| Crystal | Space group | Functional | Hyperbolic bandwidth [eV] | Chroma in the L*a*b* color space | Lightness L* | a* value | Color coordinate b* | Lowest plasma energy Ep over electric-field directions [eV] |
|---|---|---|---|---|---|---|---|---|
| LaNbSi₃ | P6₃/mmc, #194 | r²SCAN | 0.00 | 0.0 | 76 | 0.00 | 0.0 | 2.94 |
| La3SnN | Pm-3m | r²SCAN | 0.00 | 3 | 71.9 | -3 | 1 | 4.13 |
| CaHfH4 | I41/amd | r²SCAN | 0.00 | 18 | 53 | 18 | -1 | 3.00 |
| Hf₈C₅ | R3̄m, #166 | r²SCAN | 0.00 | 7 | 72 | -3 | 6 | 2.36 |